Simulation summary

## MgHg4S5 (space group I-4m2)
r2SCAN+SOC results
remark: The undoped crystal's own electrons and holes change the coefficient by 10 μV/K or more up to 10¹⁹ per cm³ at 600 K and up to 10¹⁹ at 900 K, and the second set's often at heavier doping and lower temperature too. Those values, of which some even have their sign reversed, hang on the gap, and on giving electrons and holes the same relaxation time. r2SCAN usually makes a gap too narrow
undoped Seebeck coefficient (300 K): -508 μV/K
undoped Seebeck coefficient (600 K): -254 μV/K
undoped Seebeck coefficient (900 K): -174 μV/K